Within r²SCAN, Pt2Cu5Zn [Pbam] is found to have an E$_{hull}$ of 0.0 meV per atom, an energy of cohesion of 4.30 eV/atom, a D(E$_{F}$) of 0.21 per eV per atom, an unenhanced Sommerfeld coefficient γ of 3.92 mJ/(mol K²), a mass density of 12.66 g/cm3 and a ΔE$_{f}$ with SOC of -0.245 eV/atom.
Within r²SCAN, Sc$_{5}$In$_{2}$Sb [I4/mcm, No. 140] is found to have an E$_{hull}$ of 66 meV per atom, an energy of cohesion of 4.02 eV/atom, a D(E$_{F}$) of 0.73 per eV per atom, an unenhanced Sommerfeld coefficient γ of 13.68 mJ/(mol K²), a mass density of 5.11 g/cm3 and a ΔE$_{f}$ with SOC of -0.592 eV/atom.
Within r²SCAN, Pr3Al4Si6 [P-3m1] is found to have a heat capacity at constant volume (50 K) of 61 J/(mol K), a heat capacity at constant volume (100 K) of 155 J/(mol K), a heat capacity at constant volume (200 K) of 254 J/(mol K), a heat capacity at constant volume (298 K) of 289 J/(mol K), a heat capacity at constant volume (600 K) of 315 J/(mol K) and a heat capacity at constant volume (1000 K) of 321 J/(mol K).
YNi4As2 [P42/mnm] was studied in r²SCAN, where its vibrational entropy at 50 K equals 14.7 J/(mol K), its vibrational entropy at 100 K equals 65.1 J/(mol K), its vibrational entropy at 200 K equals 156.8 J/(mol K), its vibrational entropy at 298 K equals 219.8 J/(mol K), its vibrational entropy at 600 K equals 337.4 J/(mol K) and its vibrational entropy at 1000 K equals 425.6 J/(mol K).
NbVRu [I4mm, No. 107] was studied in PBEsol+DMFT, where its electronic specific heat coefficient equals 6.666 mJ/(mol K²).
Sr$_{2}$Mg$_{6}$Ge$_{3}$ [P$\bar{6}$2m, No. 189] was studied in r²SCAN, where its E$_{hull}$ equals 61 meV per atom, its energy of cohesion equals 2.70 eV/atom, its D(E$_{F}$) equals 0.29 per eV per atom, its unenhanced Sommerfeld coefficient γ equals 7.6 mJ/(mol K²) and its mass density equals 3.28 g/cm3.
CoAuSn$_{4}$ [P4/mmm, No. 123] was studied in PBEsol+DMFT, where its electronic specific heat coefficient equals 7.686 mJ/(mol K²).
Within r2SCAN+rVV10, a-Sn$_{0.62}$In$_{0.26}$Zn$_{0.12}$O$_{x}$ (remark: a learned potential made the glass) is found to have a vibrational entropy at room temperature of 2.49 k_B per atom and a vibrational zero-point energy of 65.7 meV per atom.